Computed values

formula  symmetry  system  method  remark  lowest ω_opt(Γ) (< 0 if imaginary) [cm^-1]
CuAu-ordered CuInS2  -  -0.5% biaxial strain in the (001) plane  DFT (LDA)  -  67.44
PdPtNi2GeSi  P4mm  -  DFT-r2SCAN  -  92.39
lithium gold silicide (LiAuSi2)  P-6m2  -  DFT-PBEsol  doubtful  68.38
intermetallic CaAgBi  P63mc  -  DFT-PBEsol  -  57.42
Mg3N2  P63/mmc  -1.5% biaxial strain in the (0001) plane  HSE12  -  142.8
YAl2Hf3C5N  P1  -  PET-OMAD-S (machine-learned potential)  -  118.3
Pb3SnSeTe3  P4/mmm  +2% biaxial strain in the (001) plane  DFT-PBEsol  -  -50.87
hexagonal CdSe  -  +2% biaxial strain in the (10-10) plane  PET-OMat-S (machine-learned potential)  -  37.10